Computed values

Crystal & Symmetry & Theory & Result \\
\hline
C₉H₁₆N₃O₂P & #4 & r2SCAN+rVV10 & mh* (4° from a) 2.2 m₀; hole eff. mass (b direction) 6.9 m₀; m* of holes at 4° from the normal to (001) 19 m₀ \\
Mg2HfPd2 & Cmmm & DFT-r2SCAN & magnesium electric field gradient (Vzz) -0.34 ×10²¹ V/m²; EFG asymmetry parameter η at the Mg site 0.91; Mg quadrupolar coupling constant CQ (absolute value) 1.62 MHz; frequency of the uppermost Mg NQR line 0.435 MHz; hafnium electric field gradient (Vzz) 4.84 ×10²¹ V/m²; EFG asymmetry parameter η at the Hf site 0.25 \\